At the r²SCAN+U level, cubic Mg₃VO₄ [Pm3̄m] shows a unit cell volume (Z = 1) of 76.40 Å³ and a volume per atom of 9.550 Å³.

According to PBEsol, CaPtO3 [P6322] has a unit cell volume of 135.7 Å³ and a number of atoms in the cell of 10.

At the HSE06 level, NaLi2AcBi2 [P-3m1] shows a unit cell volume (6 atoms) of 162.9 Å³ and a volume per atom of 27.15 Å³.

At the PET-OMat-S (machine-learned potential) level, hexagonal BaTiAs₂ [P6₃/mmc] shows a unit cell volume (Z = 2) of 200.8 Å³.

According to r2SCAN, Np2Se [P-3m1] has a unit cell volume of 59.61 Å³, a number of atoms in the cell of 3 and a volume per atom of 19.87 Å³.

According to r²SCAN+D4, trigonal Ge₂Sb₂S₅ [P3̄m1] has a unit cell volume of 200.6 Å³, a number of formula units Z of 1 and a volume per atom of 22.29 Å³.

According to r²SCAN+rVV10, CsYBeSe3 [Cmcm] has a unit cell volume (24 atoms) of 686.2 Å³ and a volume per atom of 28.59 Å³.

According to r2SCAN, orthorhombic VAlF₅ [Immm] has a unit cell volume (Z = 2) of 166.1 Å³ and a volume per atom of 11.87 Å³.

At the PET-MAD-S 1.6 (machine-learned potential) level, tetragonal MgSn₄SeTe₄ [I4mm] shows a unit cell volume of 610.0 Å³ and a number of formula units Z of 2.

At the r2SCAN level, tetragonal SrCa₂Ag₂ [P4/mbm] shows a unit cell volume (Z = 2) of 306.1 Å³ and a volume per atom of 30.61 Å³.

At the r2SCAN level, monoclinic HfCuZn₁₁ [C2/m] shows a unit cell volume (26 atoms) of 369.7 Å³ and a volume per atom of 14.22 Å³.

According to rVV10, trigonal Mg₂Al₂S₃Te₂ [P3̄m1] has a unit cell volume (9 atoms) of 221.4 Å³.

According to PBE, Cd5Zn3Te8 [Cm] has a unit cell volume of 1075 Å³ and a number of formula units Z of 2.

According to PBEsol+D3(BJ), hexagonal BiTeF [P6₃mc] has a unit cell volume (Z = 2) of 151.1 Å³.

According to HSEsol, tetragonal Nb₂CuGe [P4/mmm] has a unit cell volume of 60.62 Å³ and a number of atoms in the cell of 4.

According to r²SCAN+rVV10, tetragonal Ni₅SbTe₂ [I4/mmm] has a unit cell volume of 270.2 Å³ and a number of atoms in the cell of 16.

According to r2SCAN, monoclinic BaP₂ [P2₁/c] has a unit cell volume of 489.4 Å³ and a number of atoms in the cell of 18.

At the HSE06 level, orthorhombic gallium sesquioxide [Pbcn] shows a unit cell volume (Z = 4) of 187.3 Å³.

According to r2SCAN, monoclinic Ag₃RhF₆ [P2₁/c] has a unit cell volume of 281.2 Å³ and a number of atoms in the cell of 20.

According to r2SCAN, cubic Pt₃Cu₄Be₁₆Ge [P4̄3m] has a unit cell volume of 226.6 Å³, a number of atoms in the cell of 24 and a volume per atom of 9.440 Å³.

At the PBE level, orthorhombic TiB₄ [Cmcm] shows a unit cell volume of 157.4 Å³, a number of atoms in the cell of 20 and a volume per atom of 7.870 Å³.

According to HSE06, monoclinic GaAl₅Sb₅As [Cm] has a unit cell volume of 675.8 Å³ and a number of formula units Z of 2.

At the r²SCAN+U level, triclinic Cs₃Mn₅O₁₂ [P1] shows a unit cell volume of 370.8 Å³, a number of formula units Z of 1 and a volume per atom of 18.54 Å³.

According to SCAN0, half-Heusler ZrPdSn has a unit cell volume of 251.1 Å³, a number of formula units Z of 4 and a volume per atom of 20.92 Å³.

According to SevenNet-0 (machine-learned potential), InAu3O2 [R-3m] (remark: doubtful: it relaxed to a cell whose proportions differ from the given one's by over 8%) has a unit cell volume (hexagonal axes, Z = 3) of 372.9 Å³.

At the r2SCAN level, triclinic NaLuMnSc₂F₁₂ [P1] shows a unit cell volume of 190.9 Å³, a number of atoms in the cell of 17 and a volume per atom of 11.23 Å³.

At the r2SCAN level, PbSi4C5 [I-4m2] shows a unit cell volume (Z = 2) of 233.2 Å³.

According to r²SCAN+U, tetragonal Ba₂CuMoO₆ [I4/mmm] has a unit cell volume (20 atoms) of 267.8 Å³.

At the PBEsol level, tetragonal LiMnVF₆ [P4₂nm] shows a unit cell volume (Z = 2) of 206.1 Å³ and a volume per atom of 11.45 Å³.

At the PBEsol level, rhombohedral MnIn₂AlO₆ [R3] shows a unit cell volume (hexagonal axes, Z = 3) of 320.2 Å³.

According to PET-OMat-S+D3(BJ) (machine-learned potential), monoclinic copper(I) chromite [C2/m] has a unit cell volume of 89.61 Å³ and a number of atoms in the cell of 8.

According to r2SCAN, RhSn [P6/mmm] has a unit cell volume (Z = 3) of 116.4 Å³.